| Compound | Space group | Method | Remark | Result |
|---|---|---|---|---|
| hexagonal Zr4InN2S | P-6m2, #187 | SevenNet-0 (machine-learned potential) | - | cell volume (8 atoms) 131.2 Å³; volume per atom 16.40 Å³ |
| trigonal Se | P3221, #154 | GGA-PBE | doubtful | cell volume (3 atoms) 88.91 Å³; volume per atom 29.64 Å³ |